With PBEsol+DMFT, we obtain for bcc Mo (ε_biax = +1.6% in the (111) plane) an electronic heat capacity coefficient γ of 1.566 mJ/(mol K²). Measurements on unstrained Mo (Im-3m) find a Sommerfeld coefficient of 1.83 mJ/(mol K²) (natural isotopic composition).

Calculations on alpha-Na3PO4 with r2SCAN meta-GGA yield a vibrational entropy (50 K) of 11.2 J/(mol K), a vibrational entropy (100 K) of 45.6 J/(mol K), a vibrational entropy (200 K) of 114.4 J/(mol K), a vibrational entropy (298 K) of 168.8 J/(mol K), a vibrational entropy (600 K) of 284.8 J/(mol K) and a vibrational entropy (1000 K) of 380.0 J/(mol K). When it is measured, the standard entropy is 173.8 J/(mol K) (tetragonal, 298 K).

With a learned potential, harmonic, on a structure that the potential relaxed and DFT didn't, we obtain for S2 Si1 [I-43m, No. 217] a ratio of the lowest phonon gap's upper edge to its lower (1 if there is no gap) by a learned potential of 1.08, a zero-point energy by a learned potential of 58.6 meV per atom and a vibrational entropy at 298 K by a learned potential of 68.4 J/(mol K). Measurements on S2 Si1 (Ibam) find a standard entropy of 80 J/(mol K).

With PBEsol+DMFT, we obtain for the (110) surface of iridium nickel oxide IrNiO4 [I41md, No. 109] (film 4.4 angstroms in thickness) an electronic heat capacity coefficient γ of 20.088 mJ/(mol K²).

With r2SCAN meta-GGA, we obtain for the strontium manganese phosphide Sr2Mn12P7 [P-6, No. 174] an energy above hull of 70 meV/atom, a cohesive energy of 3.79 eV/atom, a states at Fermi level of 0.52 per eV per atom, an unenhanced Sommerfeld coefficient of 25.8 mJ/(mol K²) and a density of 5.48 g/cm³.

With r2SCAN meta-GGA, we obtain for intermetallic Y3CuZn2 [P4/mmm, No. 123] an energy above hull of 9 meV/atom, a cohesive energy of 3.53 eV/atom, a states at Fermi level of 0.76 per eV per atom, an unenhanced Sommerfeld coefficient of 10.74 mJ/(mol K²) and a density of 5.80 g/cm³.

With r2SCAN meta-GGA, we obtain for the strontium lanthanum boride SrLa2B18 [P4/mmm, No. 123] an energy above hull of 0.0 meV/atom, a cohesive energy of 6.36 eV/atom, a states at Fermi level of 0.09 per eV per atom, an unenhanced Sommerfeld coefficient of 4.6 mJ/(mol K²) and a density of 4.30 g/cm³.

Calculations on the ruthenium gallium boride Ru3Ga2B2 [Cmmm, No. 65] (under uniaxial strain of +1.2% in the [001] direction) with PBEsol+DMFT yield an electronic heat capacity coefficient γ of 11.676 mJ/(mol K²).

With r2SCAN meta-GGA, we obtain for intermetallic BaCuInSn2 [Imm2, No. 44] an energy above hull of 2 meV/atom, a cohesive energy of 3.41 eV/atom, a states at Fermi level of 0.28 per eV per atom, an unenhanced Sommerfeld coefficient of 3.35 mJ/(mol K²), a density of 6.89 g/cm³ and a formation energy with spin-orbit coupling of -0.443 eV/atom.

With PBEsol+DMFT, we obtain for the hafnium zirconium vanadium sulfide HfZr2VS8 [C222, No. 21] an electronic heat capacity coefficient γ of 37.33 mJ/(mol K²).

With r2SCAN meta-GGA, we obtain for intermetallic TaAu3 [P4/mmm, No. 123] an energy above hull of 2 meV/atom, a cohesive energy of 4.63 eV/atom, a states at Fermi level of 0.52 per eV per atom, an unenhanced Sommerfeld coefficient of 4.88 mJ/(mol K²), a density of 18.37 g/cm³ and a formation energy with spin-orbit coupling of -0.088 eV/atom.

Calculations on C1 Hf2 N3 V2 [Cmmm, No. 65] with PBEsol+DMFT yield an electronic heat capacity coefficient γ of 16.680 mJ/(mol K²).

With PBEsol+DMFT, we obtain for the tantalum chromium carbide Ta4CrC4 [I4/m, No. 87] an electronic heat capacity coefficient γ of 10.890 mJ/(mol K²).

With r2SCAN meta-GGA, we obtain for the rubidium platinum osmium oxide RbPtOsO6 [Imma, No. 74] an energy above hull of 47 meV/atom, a cohesive energy of 4.60 eV/atom, a states at Fermi level of 0.37 per eV per atom, an unenhanced Sommerfeld coefficient of 7.92 mJ/(mol K²), a density of 7.36 g/cm³ and a formation energy with spin-orbit coupling of -1.106 eV/atom.

Calculations on the neptunium antimonide NpSb2 [Cmce, No. 64] with r2SCAN+rVV10 yield an energy above hull of 0.0 meV/atom, a cohesive energy of 4.20 eV/atom, a states at Fermi level of 0.28 per eV per atom, an unenhanced Sommerfeld coefficient of 1.98 mJ/(mol K²), a density of 9.42 g/cm³ and a formation energy with spin-orbit coupling of -0.651 eV/atom.

Calculations on La4Pd12Pt [Im-3m] with r2SCAN meta-GGA yield an energy above hull of 1 meV/atom, a cohesive energy of 4.95 eV/atom, a states at Fermi level of 0.19 per eV per atom, an unenhanced Sommerfeld coefficient of 7.8 mJ/(mol K²), a density of 10.45 g/cm³ and a formation energy with spin-orbit coupling of -0.796 eV/atom.